First-principles data

DFT (r2SCAN) gives cubic CoAcO3 (space group #221) a volumetric mass density of 9.36 g/cc and a cohesive energy of 5.87 eV per atom.
r²SCAN+D4 predicts that monoclinic WOBr2Cl2 (space group #12) has a volumetric mass density of 4.78 g/cc and an energy relative to competing phases of 12 meV per atom.
DFT (r2SCAN) predicts that trigonal Mn2Se3 (space group #164) has a volumetric mass density of 5.30 g/cc, an energy relative to competing phases of 38 meV per atom, a cohesive energy of 3.55 eV per atom and a DOS at EF of 0.21 per eV per atom.
DFT (r2SCAN) predicts that SrCaRh2Si4 (space group Amm2) has a volumetric mass density of 4.91 g/cc, a cohesive energy of 4.92 eV per atom and a DOS at EF of 0.393 per eV per atom.
DFT (r2SCAN) predicts that monoclinic AgCdO2 (space group #12) has a volumetric mass density of 8.05 g/cc, an energy relative to competing phases of 6 meV per atom and a cohesive energy of 3.11 eV per atom.
DFT (r2SCAN) predicts that orthorhombic BaI2·H2O (space group #62) has a volumetric mass density of 4.47 g/cc, an energy relative to competing phases of -16 meV per atom and a cohesive energy of 3.62 eV per atom.
DFT (r2SCAN) predicts that K2PtTe (space group Cmcm) has a volumetric mass density of 5.40 g/cc, an energy relative to competing phases of 157 meV per atom and a cohesive energy of 3.18 eV per atom.
DFT (PBE) gives tetragonal Ti4ReGa3 (space group #140) a volumetric mass density of 7.65 g/cc, an energy relative to competing phases of 32 meV per atom, a cohesive energy of 5.02 eV per atom and a DOS at EF of 0.79 per eV per atom.
r²SCAN+U predicts that triclinic Cr3V5O16 (space group #1) has a volumetric mass density of 4.62 g/cc and an energy relative to competing phases of 29 meV per atom.
DFT (r2SCAN) predicts that cubic CdTl6Sb (space group #225) has a volumetric mass density of 10.30 g/cc, an energy relative to competing phases of 88 meV per atom, a cohesive energy of 1.97 eV per atom and a DOS at EF of 0.52 per eV per atom.
DFT (r2SCAN) predicts that BeGaAsTe (space group P1) has a volumetric mass density of 5.15 g/cc, an energy relative to competing phases of 21 meV per atom and a cohesive energy of 3.38 eV per atom.
DFT (r2SCAN) gives orthorhombic ordered Mg0.5Hg0.5F2 (space group #65) a volumetric mass density of 6.07 g/cc, an energy relative to competing phases of 74 meV per atom and a cohesive energy of 3.60 eV per atom.
DFT (r2SCAN) predicts that orthorhombic BaNiP2 (space group #51) has a volumetric mass density of 4.47 g/cc, an energy relative to competing phases of 68 meV per atom and a cohesive energy of 4.24 eV per atom.
DFT (r2SCAN) gives cubic YMgAl (space group #216) a volumetric mass density of 2.87 g/cc, an energy relative to competing phases of 229 meV per atom, a cohesive energy of 3.28 eV per atom and a DOS at EF of 0.00 per eV per atom.
DFT (r2SCAN) predicts that rhombohedral strontium ferrate(IV) (space group #160) has a volumetric mass density of 5.37 g/cc, an energy relative to competing phases of 38 meV per atom and a cohesive energy of 5.24 eV per atom. Measurements on SrFeO3 (perovskite, Pm-3m) find a density of 5.488 g/cm³ (from unit-cell volume).
DFT (r2SCAN) gives SrRh2Sb2 (space group I4/mmm) a volumetric mass density of 7.80 g/cc, a cohesive energy of 4.29 eV per atom and a DOS at EF of 0.639 per eV per atom.
DFT (PBEsol) predicts that Cr3Si-type Ta3Si has a volumetric mass density of 14.51 g/cc, a mean nearest-neighbour distance of 2.612 Å, an a of 5.074 Å and a mean bond length between the Ta site and its 14 nearest neighbours of 2.949 Å. Experimentally, Ta3Si (PTi3 type, P42/n) has a density of 14.11 g/cm³.
DFT (r2SCAN) gives orthorhombic tetracalcium aluminoferrite (space group #46) a volumetric mass density of 3.86 g/cc, an energy relative to competing phases of 7 meV per atom and a cohesive energy of 5.82 eV per atom. Experiment gives Ca2FeAlO5 (Ima2) a density of 3.77 g/cm³ (printed as relative density).
DFT (r2SCAN) gives cubic barium metatantalate (space group #225) a volumetric mass density of 7.78 g/cc, an energy relative to competing phases of 76 meV per atom and a cohesive energy of 7.06 eV per atom. In experiments on BaTa2O6 (hexagonal, P6/mmm), the density is 7.65 g/cm³ (experimental density).
r²SCAN+rVV10 gives tetragonal Ba2CuWO6 (space group #139) a volumetric mass density of 7.72 g/cc, an energy relative to competing phases of -1 meV per atom and a cohesive energy of 5.98 eV per atom.
r²SCAN+rVV10 gives trigonal ordered AgTe1.25Se0.75 (space group #164) a volumetric mass density of 7.44 g/cc, an energy relative to competing phases of 68 meV per atom, a cohesive energy of 2.77 eV per atom and a DOS at EF of 0.51 per eV per atom.
r²SCAN+rVV10 gives La4Ac (space group R-3m) a volumetric mass density of 6.89 g/cc and a cohesive energy of 4.14 eV per atom.
DFT (PBE) predicts that rhombohedral BiSbO3 (space group #160) has a volumetric mass density of 6.64 g/cc, an energy relative to competing phases of 27 meV per atom and a cohesive energy of 4.13 eV per atom.
DFT (r2SCAN) predicts that rhombohedral Hg6(PF6)Te4F3 (space group #146) (without spin polarization) has a volumetric mass density of 5.38 g/cc and a cohesive energy of 2.64 eV per atom.